Mg$_3$CdB$_8$ in P6/mmm, #191; BEEF-vdW; unit cell volume 120.2 Å³; number of formula units Z 1
Si in P$\bar{3}$m1, #164; r2SCAN; cell volume 1484 Å³; number of atoms in the cell 74
V2FeIr in Pmmm; r2SCAN; unit cell volume (80 atoms) 1058 Å³; volume per atom 13.23 Å³
HgSe in R3m; HSE06; unit cell volume (hexagonal axes, 36 atoms) 1062 Å³
GaAl$_2$BAs$_4$ in R3m, #160; SCAN+rVV10; unit cell volume (hexagonal axes) 490.1 Å³; number of formula units Z 3; volume per atom 20.42 Å³
TaMo$_2$N$_3$ in C2/m, #12; r2SCAN; cell volume (72 atoms) 819.4 Å³; volume per atom 11.38 Å³
CoSO$_4$ in Pmn2$_1$, #31; r2SCAN+U; unit-cell volume (Z = 2) 130.0 Å³; volume per atom 10.83 Å³
HfGe in Cmcm, #63; r2SCAN; cell volume 144.6 Å³; number of atoms in the cell 8
Ru$_2$CuNi in P4mm, #99; r2SCAN; unit-cell volume (4 atoms) 49.49 Å³
SrBaTi$_2$O$_6$ in P4/mmm, #123; MACE-MPA-0 (machine-learned potential); unit-cell volume 126.8 Å³; number of formula units Z 1
C$_5$H$_8$NO$_3$PS in P2$_1$/c, #14; rVV10; volume of the unit cell 772.4 Å³; number of atoms in the cell 76
NbF$_5$ in I4/m, #87; PET-OMat-S+D3(BJ) (machine-learned potential); conventional cell volume (Z = 2) 178.7 Å³
LaSF in P4/nmm; PET-OMat-S+D3(BJ) (machine-learned potential); volume of the unit cell 112.2 Å³; number of atoms in the cell 6; volume per atom 18.71 Å³
B$_9$O in C2/m, #12; r2SCAN; volume of the unit cell 589.6 Å³; number of formula units Z 8
Na$_2$AgAuTe$_2$ in P$\bar{6}$m2, #187; PET-OMat-S (machine-learned potential); unit cell volume (Z = 1) 165.6 Å³; volume per atom 27.60 Å³
Mg$_4$N$_2$BrI in R$\bar{3}$m, #166; HSE06; unit cell volume (hexagonal axes) 389.4 Å³; number of formula units Z 3